rhombohedral Ta$_{3}$WP$_{6}$O$_{24}$ (#146) | r2SCAN+U | conventional cell volume (hexagonal axes): 1459 Å³ | number of atoms in the cell: 102
monoclinic Ba$_{3}$I$_{5}$Cl (#10) | DFT (PBE) | conventional cell volume: 1207 Å³ | number of atoms in the cell: 18
L12 Pd$_{3}$Pt (#221) | hybrid DFT (HSE06) | conventional cell volume: 59.66 Å³ | number of atoms in the cell: 4 | volume per atom: 14.91 Å³
tetragonal lithium zinc oxide (Li$_{10}$Zn$_{4}$O$_{9}$) (#137) | r2SCAN+D3(BJ)-ATM | conventional cell volume (46 atoms): 427.2 Å³
hexagonal intermetallic Cu$_{3}$Al (#194) | PET-MAD-S 1.6 (machine-learned potential) | conventional cell volume: 96.38 Å³ | number of atoms in the cell: 8
MgMn2Ni6 (Fmmm) | r2SCAN+rVV10 | conventional cell volume: 422.3 Å³ | number of atoms in the cell: 36
MoTiN2 (R-3m) | DFT (PBEsol) | conventional cell volume (hexagonal axes): 114.7 Å³ | number of formula units Z: 3
trigonal aluminum lutetium oxide (AlLuO$_{3}$) (#156) | SevenNet-0 (machine-learned potential) | conventional cell volume (Z = 1): 62.08 Å³
orthorhombic Ba$_{5}$Sb$_{2}$O$_{2}$ (#46) | r2SCAN+rVV10 | conventional cell volume: 1246 Å³ | number of formula units Z: 4 | volume per atom: 34.61 Å³
YRhZn3Cd (R3m) | PET-OMat-S (machine-learned potential) | conventional cell volume (hexagonal axes, 18 atoms): 311.9 Å³
In2Ga4TeS3Se2 (Cm) | r2SCAN+D3(BJ) | conventional cell volume: 616.1 Å³ | number of formula units Z: 2
cubic Y$_{4}$PoTe$_{3}$ (#221) | DFT (PBEsol) | conventional cell volume (8 atoms): 229.8 Å³
BiCuF6 (C2/m) | r2SCAN+rVV10 | conventional cell volume: 196.2 Å³ | number of atoms in the cell: 16
trigonal In$_{6}$As$_{3}$SbP$_{2}$ (#157) | PET-OMAD-S+D3(BJ) (machine-learned potential) | conventional cell volume: 327.2 Å³ | number of atoms in the cell: 12
SiSe4 (Iba2) | r2SCAN+rVV10 | conventional cell volume: 582.6 Å³ | number of formula units Z: 4
rhombohedral sodium strontium indium bromide (NaSr$_{2}$InBr$_{6}$) (#146) | DFT (r2SCAN) | conventional cell volume (hexagonal axes): 1100 Å³ | number of formula units Z: 3
CaPtH4 (Immm) | DFT (PBEsol) | conventional cell volume (12 atoms): 124.7 Å³
rhombohedral potassium barium tin iodide (K$_{2}$BaSnI$_{6}$) (#146) | DFT (r2SCAN) | conventional cell volume (hexagonal axes): 1476 Å³ | number of formula units Z: 3
monoclinic MgP$_{2}$O$_{6}$ (#12) | PET-MAD-S 1.6 (machine-learned potential) | conventional cell volume (18 atoms): 202.6 Å³ | volume per atom: 11.25 Å³
monoclinic magnesium zinc telluride (MgZnTe$_{2}$) (#6) | DFT (PBEsol) | conventional cell volume: 490.0 Å³ | number of formula units Z: 4
monoclinic copper manganese vanadium telluride (CuMnV$_{2}$Te$_{7}$) (#5) | PET-OMat-S (machine-learned potential) (remark: doubtful: it relaxed to a cell whose proportions differ from the given one's by over 8%) | conventional cell volume (22 atoms): 655.9 Å³
rhombohedral lithium platinum oxide (Li$_{8}$PtO$_{6}$) (#148) | DFT (r2SCAN) | conventional cell volume (hexagonal axes, Z = 3): 376.2 Å³ | volume per atom: 8.360 Å³
corundum-type Nb$_{2}$Mg$_{4}$O$_{9}$ | DFT (r2SCAN) | conventional cell volume (30 atoms): 322.8 Å³ | volume per atom: 10.76 Å³
Si3Ge3N8 (Cc) | DFT (PBEsol) | conventional cell volume: 640.0 Å³ | number of atoms in the cell: 56
triclinic platinum zirconium oxide (PtZr$_{7}$O$_{16}$) (#1) | DFT (r2SCAN) | conventional cell volume: 272.9 Å³ | number of formula units Z: 1
tetragonal barium strontium gold sulfide (Ba$_{4}$SrAu$_{2}$S$_{8}$) (#139) | MACE-MPA-0 (machine-learned potential) | conventional cell volume (Z = 2): 831.6 Å³
Be2(BO3)(NO3) (C2) | r2SCAN+rVV10 | conventional cell volume (20 atoms): 202.8 Å³
monoclinic intermetallic BaAuAg (#12) | DFT (PBEsol) | conventional cell volume: 329.6 Å³ | number of formula units Z: 4
monoclinic titanium iridium silicide (Ti$_{3}$IrSi$_{4}$) (#6) | DFT (LDA) | conventional cell volume (8 atoms): 111.0 Å³
monoclinic Ga$_{2}$In$_{2}$N$_{3}$As (#8) | DFT (LDA) | conventional cell volume (Z = 2): 250.4 Å³ | volume per atom: 15.65 Å³
tetragonal intermetallic Ta$_{2}$Ni$_{3}$ (#129) | MACE-MPA-0 (machine-learned potential) | conventional cell volume (Z = 2): 138.3 Å³ | volume per atom: 13.83 Å³
β-Mo$_{2}$HfO$_{8}$ (#15) | PET-MAD-S 1.6 (machine-learned potential) | conventional cell volume (Z = 4): 566.0 Å³